Calculated properties

[r²SCAN] β-Mn-type Mo3Re2C: V/N = 14 A^3/atom
[r²SCAN] Cu3MoO6 in R3c: largest site-resolved magnetic moment = 0.64 μB, saturation magnetic polarisation J_s = 0.11 T, ferromagnetic stabilization energy relative to the lowest competing magnetic order = -29 meV per magnetic atom
[PBEsol] Ta2W4Mo in R-3m: V/N = 16 A^3/atom
[r2SCAN with HSE06 band edges] chalcopyrite-type zinc silicon phosphide, point defect V_Si, at the chemical potential limit most favorable to the defect (remark: further charges may be stable): formation energy in the -4 charge state with the Fermi level at the valence band maximum = 9.98 eV
[rMS-RPBEl] Ag4SbSe4 in C2/m, (1 1 0)-oriented surface, thickness t = 7.4 Å (remark: doubtful: the gap is so narrow that the bands may be crossed or inverted): calculated minimum direct band gap = 0.148 eV
[r²SCAN] SrRh2InGe in P4/nmm: interband part of Im ε(ω) at a photon energy of 3 eV = 9.0, interband part of Im ε(ω) at a photon energy of 5 eV = 4.4
[r²SCAN] ScAuIn in P-62c: average vacancy-set energy = 0.92 eV
[r²SCAN] Ag8InGa4 in C2/m: mean Bader charge on silver atoms = -0.12 e, mean Bader charge on indium atoms = 0.32 e, mean Bader charge on gallium atoms = 0.17 e